Simulation summary

compound & symmetry & case & theory & density of states within about 0.2 eV of the Fermi energy [states/eV per atom] \\
\hline
Hf6CuGa2 & P-62m & at 8 GPa & PBEsol & 0.909 \\